Simulation summary

Within r2SCAN+rVV10 and r2SCAN, orthorhombic Ba2InGaS5 (#36) is found to have a position of the strongest infrared absorption band of 194 1/cm, a band strength A of the most intense IR absorption of 492 km/mol, a total IR intensity of 3324 km/mol and an ωLO,max of 393 1/cm. Within r2SCAN+rVV10 and r2SCAN, monoclinic Ca3AsP (#14) is found to have a position of the strongest infrared absorption band of 278 1/cm, a band strength A of the most intense IR absorption of 501 km/mol, a total IR intensity of 2330 km/mol and an ωLO,max of 331 1/cm. Within r2SCAN, CaMgP2O7 (P-1) is found to have a position of the strongest infrared absorption band of 1148 1/cm, a band strength A of the most intense IR absorption of 1220 km/mol, a total IR intensity of 7298 km/mol and an ωLO,max of 1246 1/cm. NaBa3IrO6 (R-3c) was studied in PBEsol+U, where its position of the strongest infrared absorption band equals 515 1/cm, its band strength A of the most intense IR absorption equals 1625 km/mol, its total IR intensity equals 8222 km/mol and its ωLO,max equals 579 1/cm. Within r2SCAN+rVV10 and r2SCAN, monoclinic Nb2Se9 (#15) is found to have a position of the strongest infrared absorption band of 73 1/cm, a band strength A of the most intense IR absorption of 122 km/mol, a total IR intensity of 511 km/mol and an ωLO,max of 325 1/cm. Within r2SCAN+U and HSE06, tetragonal Sr2TaVO6 (#87) is found to have a position of the strongest infrared absorption band of 572 1/cm, a band strength A of the most intense IR absorption of 3280 km/mol, a total IR intensity of 12606 km/mol and an ωLO,max of 779 1/cm. tetragonal CuGaGeTe4 (#82) was studied in r2SCAN+rVV10 and r2SCAN, where its position of the strongest infrared absorption band equals 204 1/cm, its band strength A of the most intense IR absorption equals 219 km/mol, its total IR intensity equals 752 km/mol and its ωLO,max equals 232 1/cm. FeSbSe (P21/c) was studied in r2SCAN, where its position of the strongest infrared absorption band equals 268 1/cm, its band strength A of the most intense IR absorption equals 837 km/mol, its total IR intensity equals 2369 km/mol and its ωLO,max equals 348 1/cm. triclinic Ba2Co(AsO4)2 (#2) was studied in r2SCAN+U and HSE06, where its position of the strongest infrared absorption band equals 769 1/cm, its band strength A of the most intense IR absorption equals 929 km/mol, its total IR intensity equals 6288 km/mol and its ωLO,max equals 898 1/cm. Within r2SCAN+U and HSE06, triclinic Ti2VO3(PO4) (#1) is found to have a position of the strongest infrared absorption band of 627 1/cm, a band strength A of the most intense IR absorption of 1523 km/mol, a total IR intensity of 12105 km/mol and an ωLO,max of 1178 1/cm. tetragonal CuInSiS4 (#82) was studied in r2SCAN, where its position of the strongest infrared absorption band equals 521 1/cm, its band strength A of the most intense IR absorption equals 847 km/mol, its total IR intensity equals 2309 km/mol and its ωLO,max equals 543 1/cm. triclinic Ba2Cu2CrF12 (#2) was studied in PBEsol+U, where its position of the strongest infrared absorption band equals 598 1/cm, its band strength A of the most intense IR absorption equals 690 km/mol, its total IR intensity equals 4656 km/mol and its ωLO,max equals 668 1/cm. Within PBEsol+U, rhombohedral NiSnF6 (#148) is found to have a position of the strongest infrared absorption band of 544 1/cm, a band strength A of the most intense IR absorption of 738 km/mol, a total IR intensity of 1852 km/mol and an ωLO,max of 623 1/cm. AgScP2Se6 (P-31c) was studied in r2SCAN+rVV10 and r2SCAN, where its position of the strongest infrared absorption band equals 435 1/cm, its band strength A of the most intense IR absorption equals 1006 km/mol, its total IR intensity equals 2291 km/mol and its ωLO,max equals 453 1/cm. matlockite-type barium fluoride bromide was studied in r2SCAN+rVV10 and r2SCAN, where its position of the strongest infrared absorption band equals 207 1/cm, its band strength A of the most intense IR absorption equals 281 km/mol, its total IR intensity equals 549 km/mol and its ωLO,max equals 328 1/cm. orthorhombic BaZn2Si2O7 (#63) was studied in r2SCAN, where its position of the strongest infrared absorption band equals 981 1/cm, its band strength A of the most intense IR absorption equals 1501 km/mol, its total IR intensity equals 7119 km/mol and its ωLO,max equals 1064 1/cm. Within r2SCAN, SrBiCuS3 (Cmcm) is found to have a position of the strongest infrared absorption band of 135 1/cm, a band strength A of the most intense IR absorption of 877 km/mol, a total IR intensity of 3162 km/mol and an ωLO,max of 278 1/cm. Within r2SCAN+rVV10 and PBEsol+U, cubic manganese(II) telluride (#216) is found to have a position of the strongest infrared absorption band of 191 1/cm, a band strength A of the most intense IR absorption of 261 km/mol, a total IR intensity of 261 km/mol and an ωLO,max of 217 1/cm. Within r2SCAN, orthorhombic calcium metasilicate (#74) is found to have a position of the strongest infrared absorption band of 416 1/cm, a band strength A of the most intense IR absorption of 1045 km/mol, a total IR intensity of 5138 km/mol and an ωLO,max of 895 1/cm. PbV2O6 (C2/m) was studied in r2SCAN+rVV10 and r2SCAN, where its position of the strongest infrared absorption band equals 796 1/cm, its band strength A of the most intense IR absorption equals 2651 km/mol, its total IR intensity equals 11211 km/mol and its ωLO,max equals 1021 1/cm. Within r2SCAN, HoPS (Pnma) is found to have a position of the strongest infrared absorption band of 238 1/cm, a band strength A of the most intense IR absorption of 287 km/mol, a total IR intensity of 968 km/mol and an ωLO,max of 395 1/cm. Within r2SCAN+U and HSE06, orthorhombic Cs2MnV2O6Br2 (#35) is found to have a position of the strongest infrared absorption band of 690 1/cm, a band strength A of the most intense IR absorption of 3280 km/mol, a total IR intensity of 8363 km/mol and an ωLO,max of 1020 1/cm. Y2Te3 (Fddd) was studied in r2SCAN+rVV10 and r2SCAN, where its position of the strongest infrared absorption band equals 134 1/cm, its band strength A of the most intense IR absorption equals 393 km/mol, its total IR intensity equals 1561 km/mol and its ωLO,max equals 202 1/cm. cubic perovskite potassium trifluorozincate was studied in r2SCAN, where its position of the strongest infrared absorption band equals 190 1/cm, its band strength A of the most intense IR absorption equals 486 km/mol, its total IR intensity equals 1029 km/mol and its ωLO,max equals 497 1/cm. Within r2SCAN, 14H-silicon carbide is found to have a position of the strongest infrared absorption band of 800 1/cm, a band strength A of the most intense IR absorption of 1666 km/mol, a total IR intensity of 2583 km/mol and an ωLO,max of 978 1/cm. In experiments on SiC (β, F-43m), the zone-centre LO phonon is 970 cm⁻¹. Within r2SCAN, triclinic CuScW2O8 (#2) is found to have a position of the strongest infrared absorption band of 779 1/cm, a band strength A of the most intense IR absorption of 2362 km/mol, a total IR intensity of 13452 km/mol and an ωLO,max of 911 1/cm. Cu2CdSiSe2S2 (C2) was studied in r2SCAN, where its position of the strongest infrared absorption band equals 484 1/cm, its band strength A of the most intense IR absorption equals 547 km/mol, its total IR intensity equals 1966 km/mol and its ωLO,max equals 507 1/cm. Within r2SCAN and HSE06, orthorhombic copper(II) selenate (#62) is found to have a position of the strongest infrared absorption band of 709 1/cm, a band strength A of the most intense IR absorption of 665 km/mol, a total IR intensity of 3069 km/mol and an ωLO,max of 962 1/cm.